Crystal, Space group, Functional, Static refractive index n(0), High-frequency relative permittivity, Refractive index at 589 nm, Birefringence Δn at long wavelengths, Birefringence at a wavelength of 589 nm, Abbe no.
NaSb5O8, P-1, r2SCAN shifted to the HSE06 gap, 2.08, 4.34, 2.16, 0.092, 0.103, 18